Within r2SCAN, a neutral Al vacancy (V_Al) (site 4 of 5) in intermetallic Pt3NiCuAl7 (space group #38) (24-atom cell) is found to have a mean radial displacement of the defect's first coordination shell (positive outward) of 0.004 angstrom and a largest host-atom relaxation distance of 0.073 angstrom. BiNS2F6 (space group #65) (+1.5% shear strain between [100] and [010]) was studied in r2SCAN+D3(BJ) (remark: doubtful), where its effective mass of electrons equals 1.98 m0.